{"compound": "kusachiite (Bi2CuO4)", "method": "SevenNet-0 (machine-learned potential)", "remark": "not the ground state", "cell volume [Å³]": 435.1, "number of formula units Z": 4, "volume per atom [Å³]": 15.54}
{"compound": "TlScTe3", "space_group": "P21/c", "method": "r²SCAN", "unit-cell volume (Z = 4) [Å³]": 702.2}